Compound & Space group & Method & Width of the photon-energy range with hyperbolic dispersion [eV] & Interband ε_2 averaged over 800–2500 nm \\
\hline
Mg2Rh4In2B & I4/mmm, No. 139 & r2SCAN & 0.00 & 18 \\
Ba2AgAl & R3m, No. 160 & r2SCAN+rVV10 & 0.00 & 30 \\
NiPtTe2 & R3m, No. 160 & r2SCAN+rVV10 & 0.00 & 32 \\
PdAuAl & Cmcm & r2SCAN & 0.00 & 22 \\
Nb2VIr & P42/mmc, No. 131 & r2SCAN & 0.00 & 65 \\
Ca2Ag9In & R-3m, No. 166 & r2SCAN & 0.00 & 55 \\
V3Rh2 & I4/mmm, No. 139 & r2SCAN & 0.00 & 60 \\
Sc6AsS4 & Cmcm, No. 63 & r2SCAN & 0.00 & 36 \\
Mg4Au5Sn & P4/mmm & r2SCAN & 0.00 & 62 \\
La3AgN3 & P4/mmm, No. 123 & r2SCAN & 0.34 & 6.5 \\
Nb3Ag & Cmmm, No. 65 & r2SCAN & 0.00 & 57 \\
CaIr4Ga6 & I-42m, No. 121 & r2SCAN & 0.00 & 37 \\
Sr2AuSn6 & Amm2, No. 38 & r2SCAN & 0.00 & 33 \\
Mg4RuIrSn2 & P-6m2, No. 187 & r2SCAN & 0.00 & 21 \\
FePd4 & I4/m, No. 87 & r2SCAN & 0.00 & 64 \\
CaAuZnAl2 & Imm2, No. 44 & r2SCAN & 0.00 & 23 \\
RhAgIn2 & P4/mmm, No. 123 & r2SCAN & 0.00 & 34 \\
Sn4P3 & R-3m & r2SCAN & 0.00 & 27 \\
Sc2Ni3B6 & Cmmm & r2SCAN & 0.00 & 37 \\
Mg14CuZn & P-6m2, No. 187 & r2SCAN & 0.00 & 77 \\
CaPd6Bi4 & P-6m2, No. 187 & r2SCAN & 0.00 & 44 \\
Ca6O5F & C2/m, No. 12 & r2SCAN & 0.00 & 0.36 \\
Y2PtAu3Al4 & P-4m2, No. 115 & r2SCAN & 0.00 & 32 \\
Sc3Pt & Pnma & r2SCAN & 0.00 & 28 \\